Calculated properties

## half-Heusler HfIrSb (space group F-43m)
r²SCAN results
minimum optical phonon frequency ω_min at the Γ point (imaginary modes negative): 163.2 1/cm
orientation-averaged linear thermal expansion coefficient αL(300 K): 6.244 ×10⁻⁶ K⁻¹
Gruneisen gamma at 300 K: 1.687
Cp at 300 K: 72.33 J/(mol K)
S(298.15 K): 106.77 J/(mol K)

## Ru2SbTe3 (space group Pm)
r²SCAN results
E_above_hull: 49 meV/atom
cohesive energy Ec: 4.00 eV/atom
total DOS at the Fermi energy: 0.28 per eV per atom
bare Sommerfeld coefficient: 3.90 mJ/(mol K²)
mass density: 8.53 g/cm³
formation enthalpy with spin-orbit coupling: -0.331 eV/atom

## Te66Ag25Se9 glass
r2SCAN+rVV10 results
remark: a learned potential made the glass
phonon entropy at 300 K: 6.09 k_B per atom
zero-point energy: 16.5 meV/atom

## La2AuAl3 (space group No. 69)
r²SCAN results
E_above_hull: 48 meV/atom
cohesive energy Ec: 4.31 eV/atom
total DOS at the Fermi energy: 0.71 per eV per atom
bare Sommerfeld coefficient: 9.96 mJ/(mol K²)
mass density: 6.18 g/cm³
formation enthalpy with spin-orbit coupling: -0.646 eV/atom

## Ag2CuInS4 (space group Ama2)
PBEsol+DMFT results
Sommerfeld coefficient γ: 14.208 mJ/(mol K²)

## Zr3NiO (space group No. 63)
PBEsol+DMFT results
Sommerfeld coefficient γ: 8.485 mJ/(mol K²)

## Ca2MgZn3Ga4 (space group No. 115)
r²SCAN results
E_above_hull: 49 meV/atom
cohesive energy Ec: 2.54 eV/atom
total DOS at the Fermi energy: 0.40 per eV per atom
bare Sommerfeld coefficient: 9.4 mJ/(mol K²)
mass density: 4.91 g/cm³

## orthorhombic LaScO3 (space group No. 62)
r²SCAN results
Cv (T = 50 K): 16.0 J/(mol K)
Cv (T = 100 K): 43.5 J/(mol K)
Cv (T = 200 K): 83.0 J/(mol K)
Cv (T = 298 K): 101.0 J/(mol K)
Cv (T = 600 K): 118.0 J/(mol K)
Cv (T = 1000 K): 122.0 J/(mol K)